First-principles data

When Ba3Au2In9 in #71 is calculated with DFT-r2SCAN, the nearest neighbours (Au–In) is 2.84 Å, the nearest neighbours (In–In) is 2.99 Å and the nearest neighbours (Ba–In) is 3.57 Å.